Within DFT (r2SCAN), SrVN₂ [P2₁/c] is found to have a bulk over shear modulus of 2.60, a longitudinal sound speed of 5.62 km/s, a transverse sound speed of 2.84 km/s, a mean sound speed of 3.18 km/s, a Debye temperature of 384 K and a minimum lattice thermal conductivity of 1.0 W/(m K).
Within PBEsol+DMFT at 600 K with a fixed double counting, Y2MgCo5Ni4 [R3m] (double counting: fixed, bands: pbesol, kelvin: 600) is found to have a magnetic ions' share of the states at the poorer edge of the gap by DMFT, taken as 0 if there is no gap or a wide band sets it of 0.00 %.
YRu₂Si₂(105) surface [I4/mmm] was studied in r2SCAN+rVV10, where its work function equals 3.83 eV.
Cd₃V₂O₈ [P2₁] was studied in DFT (r2SCAN), where its energy of formation equals -2.01 eV/atom.
A Mg substitutional on Cu in Cu₂HgSnSe₃S [Cm] was studied in hybrid DFT (HSE06), where its transition level above valence band (+1/0) equals 0.41 eV and its transition level below conduction band (+1/0) equals 0.00 eV.
Within r2SCAN+rVV10, SbAsSe₃ [Pnma] is found to have an isochoric specific heat at 298 K of 0.278 J/(g K).
4H-SiC (0001̄) contacted by RhTe₂ was studied in DFT (r2SCAN), where its interface energy equals 1.19 J/m².
Within r2SCAN with spin–orbit coupling, holes in the valence band of In₂TeO₆ [P321] (remark: The holes are so heavy that they may hop rather than move in bands, which the calculation assumes) is found to have a Seebeck coefficient at 300 K (doping 1e+18 per cm³) of 788 μV/K, a Seebeck coefficient at 300 K (doping 1e+19 per cm³) of 589 μV/K, a Seebeck coefficient at 300 K (doping 1e+20 per cm³) of 392 μV/K and a Seebeck coefficient at 300 K (doping 1e+21 per cm³) of 198 μV/K.
Within DFT (r2SCAN), LaMn2Rh3 [P6/mmm] is found to have a colour CIELAB (L*) of 80, a colour CIELAB (a*) of 2, a colour CIELAB (b*) of 3 and a colour CIELAB (C*) of 4.
alpha-Zn₃(BO₃)(PO₄) was studied in DFT (r2SCAN), where its specific heat at 300 K equals 0.580 J/(g K).
amorphous 74HfO₂-26SiO₂ (mol%) was studied in r2SCAN+rVV10 (remark: a learned potential made the glass), where its density equals 7.42 g/cm³.
CuAl₂AsSe₂ [I4̄m2] was studied in r2SCAN shifted to the HSE06 gap, where its refractive index at 589 nm (across c) equals 2.77 and its refractive index at 589 nm (along c) equals 2.89.
Within DFT (r2SCAN), KMgCoH6 [P312] is found to have an energy of formation of -0.28 eV/atom.
RbBa₂Bi₂O₇ [I4/mmm] was studied in DFT (r2SCAN), where its volume equals 17.1 Å³/atom.
Within DFT (r2SCAN), NaAuO₂ [Cmcm] (at 300 kelvin) is found to have a median speed (heat carriers along the worst direction) of 1.2 km/s and a median lifetime (heat carriers along the worst direction) of 7.1 ps.
Al on Hf's site in Hf3ZrS8 [R-3m] was studied in hybrid DFT (HSE06), where its transition level above valence band (+1/-1) equals 0.35 eV and its transition level below conduction band (+1/-1) equals 1.35 eV.
A vacancy on the Ga sublattice paired with a vacancy on the N sublattice in GaN was studied in hybrid DFT (HSE06), where its binding energy (positive if they attract) (v_Ga(+1) + v_N(+2) → v_Ga–v_N(+3)) equals 1.91 eV, its binding energy (positive if they attract) (v_Ga(0) + v_N(+1) → v_Ga–v_N(+1)) equals 2.13 eV, its binding energy (positive if they attract) (v_Ga(-1) + v_N(+1) → v_Ga–v_N(0)) equals 2.32 eV, its binding energy (positive if they attract) (v_Ga(-2) + v_N(+1) → v_Ga–v_N(-1)) equals 2.62 eV and its binding energy (positive if they attract) (v_Ga(-3) + v_N(+1) → v_Ga–v_N(-2)) equals 3.01 eV.
AgCd₂Ga [R3m] (same cell size and shape as AgZn₂Ga) was studied in optB88-vdW, where its density of states within about 0.2 eV of the Fermi level equals 0.256 states/eV per atom and its mean Fermi velocity equals 10.64 10⁵ m/s.
Within DFT (r2SCAN), Zr2V3Rh [R-3m] is found to have a shear modulus of 62.3 GPa, a Young's modulus of 167 GPa, a Poisson ratio of 0.34, a density of 7.36 g/cm³, a hydrostatic bulk modulus of 172 GPa and a universal anisotropy index of 0.16.
A neutral In vacancy (4-fold site) in In2GaAlO6 [P1] (30-atom cell) was studied in DFT (PBEsol), where its net spin moment of the cell equals 3 μB and its largest spin moment on one atom equals 0.606 μB.
kilchoanite (Ca₃Si₂O₇) was studied in DFT (r2SCAN), where its distance to the next valence band equals 0.00 eV.
LaRhBi [Pnma] was studied in DFT (r2SCAN), where its interband ε2 (0.5 eV) equals 28, its interband ε2 (0.75 eV) equals 21, its interband ε2 (1 eV) equals 15, its interband ε2 (1.25 eV) equals 14, its interband ε2 (1.5 eV) equals 15 and its interband ε2 (2 eV) equals 13.
Sr₅Bi₃ [P6₃/mcm] was studied in r2SCAN+rVV10, where its shear modulus equals 22 GPa and its Young's modulus equals 53 GPa.
FrKPo₄ [P4/mmm] was studied in r2SCAN+rVV10, where its width of hyperbolic range equals 3.68 eV and its mean interband ε2 from 800 to 2500 nm equals 0.44.
Within r2SCAN with HSE06 band edges, H-terminated diamond (110) contacted by TiAl₃ (remark: this method failed its lab check) is found to have an electron barrier of 4.85 eV and a hole barrier of 0.44 eV.
Within DFT (r2SCAN), Ga₄Al₃ [P6₃/m] is found to have a field gradient Vzz (Al) of 0.83 ×10²¹ V/m², a field gradient's asymmetry (Al) of 0.34, a quadrupole coupling size (Al) of 2.93 MHz and a highest NQR line (Al) of 0.859 MHz.
Within DFT (r2SCAN), Ti2TaB4 [Immm] is found to have a mean Bader charge (Ti) of 1.29 e, a mean Bader charge (Ta) of 1.56 e and a mean Bader charge (B) of -1.03 e.
Y₄SnTe₃ [Cmmm] was studied in r2SCAN+rVV10 (remark: metallic, and in good metals electrons carry most of the heat), where its bulk over shear modulus equals 1.74, its longitudinal sound speed equals 4.30 km/s, its transverse sound speed equals 2.45 km/s, its mean sound speed equals 2.72 km/s, its Debye temperature equals 263 K and its minimum lattice thermal conductivity equals 0.54 W/(m K).
Within DFT (r2SCAN), BaCaPdO3 [C2/m] is found to have a shear modulus of 51.4 GPa, a Young's modulus of 133 GPa, a Poisson ratio of 0.29, a density of 6.03 g/cm³, a hydrostatic bulk modulus of 102 GPa and a universal anisotropy index of 1.1.
A Zr substitutional on Hf in HfS₂ [R3̄m] (optimal growth conditions for forming the defect) was studied in r2SCAN+rVV10 with HSE06 band edges, where its formation energy with Fermi level at valence band top (charge 0) equals 0.07 eV.
Within DD-RSH-CAM, antisite Si on the P sublattice in chalcopyrite MgSiP₂ is found to have a transition level above valence band (+2/+1) of 0.00 eV, a transition level below conduction band (+2/+1) of 2.18 eV, a transition level above valence band (+1/0) of 0.70 eV, a transition level below conduction band (+1/0) of 1.48 eV, a transition level above valence band (0/-1) of 1.34 eV and a transition level below conduction band (0/-1) of 0.84 eV.
Within r2SCAN+rVV10, InTi₃Te₆ [P2₁/m] is found to have a states at the Fermi level per eV per atom of its element (In 5s) of 0.031, a states at the Fermi level per eV per atom of its element (In 5p) of 0.10, a states at the Fermi level per eV per atom of its element (Ti 3d) of 0.96, a states at the Fermi level per eV per atom of its element (Te 5s) of 0.005 and a states at the Fermi level per eV per atom of its element (Te 5p) of 0.12.